First-principles data

Within r²SCAN, orthorhombic Sn8MnY4 (space group Pmm2, orthorhombic) is found to have a density of states at the Fermi level of 0.36 per eV per atom.
Li3Ti4SbO12 (space group R3) (temperature: 300) was studied in HSE, where its largest principal value of the lattice thermal conductivity tensor at 300 K (HSE06, phonon BTE) equals 4.34 W/(m·K), its isotopically pure mean κL at 300 K (HSE06, BTE) equals 4.21 W/(m·K), its Γ_4ph/Γ_total of heat-carrying modes (300 K, BTE, HSE06) equals 6.2 %, its mean free path above which phonons carry half of the heat at 300 K (Boltzmann transport, HSE06) equals 32.8 nm, its aa component of the lattice thermal conductivity tensor at 300 K (phonon Boltzmann equation, DFT-HSE06) equals 4.34 W/(m·K) and its κL along b at 300 K (BTE, HSE06) equals 4.34 W/(m·K).